compound  space group  method  result
hexagonal Ir2NiCu  P-6m2  DFT-PBE  unit-cell volume 53.27 Å³; number of atoms in the cell 4
Ni3InGa2  P6/mmm  DFT (r2SCAN)  unit-cell volume 88.62 Å³; number of atoms in the cell 6
o-silicon phosphide  -  r2SCANh  unit-cell volume 1047 Å³; number of atoms in the cell 48
white tin (tin)  -  DFT (r2SCAN)  unit-cell volume (4 atoms) 110.3 Å³; volume per atom 27.58 Å³